DFT results

| crystal | symmetry | method | electronic DOS g(EF) [per eV per atom] |
|---|---|---|---|
| SrMn₃HfN₅ | Cmcm | DFT-r2SCAN | 0.174 |